CaGe2O6Zn [R-3] | r2SCAN | C33: 181.8 GPa | C44: 32.29 GPa | ν_VRH: 0.284 | vL (polycrystal): 6.641 km s⁻¹ | S-wave velocity of the polycrystalline material: 3.649 km s⁻¹ | θD from elastic constants: 523.8 K
NbPtS2Se2 [P-3m1] | HSE06+D3(BJ) | C33: 53.66 GPa | C44: 26.28 GPa | ν_VRH: 0.249
V2AlC MAX phase [P63/mmc] | BLYP | C33: 287 GPa | C44: 129 GPa | C66: 119 GPa
InMg3N3 [P4/mmm] | PBEsol | C33: 251.5 GPa | C44: 41.54 GPa | ν_VRH: 0.290 | vL (polycrystal): 6.336 km s⁻¹ | S-wave velocity of the polycrystalline material: 3.446 km s⁻¹ | θD from elastic constants: 493.7 K
GaSSeTl [P63mc] | HSE06+D3(BJ) | C33: 50.05 GPa | C44: 13.49 GPa | ν_VRH: 0.259
Li3NbO4 (lithium orthoniobate) [I-42m], using the Li3VO4 cell parameters | PBEsol | C33: 100.1 GPa | C44: 49.47 GPa | ν_VRH: 0.345 | vL (polycrystal): 6.026 km s⁻¹ | S-wave velocity of the polycrystalline material: 2.930 km s⁻¹ | θD from elastic constants: 447.4 K
AgF2Rb [R-3m] | PBEsol | C33: 61.83 GPa | C44: 2.08 GPa | ν_VRH: 0.416 | vL (polycrystal): 2.408 km s⁻¹ | S-wave velocity of the polycrystalline material: 0.912 km s⁻¹ | θD from elastic constants: 105.8 K
BiFeO6Tl2 [R3] | r2SCAN (remark: not the ground state) | C33: 143.9 GPa | C44: 41.58 GPa | largest local magnetic moment (spin contribution): 4.016 μ_B | ν_VRH: 0.364 | vL (polycrystal): 4.598 km s⁻¹ | S-wave velocity of the polycrystalline material: 2.129 km s⁻¹